RPA, on RPBE's structures run on LiPd6As [P4/mmm], (001) surface, sites: 2 finished: adsorption energy of H in the RPA = -0.56 eV, adsorption energy of CO in the RPA = -1.56 eV, adsorption energy of H less that of CO in the RPA = 1.00 eV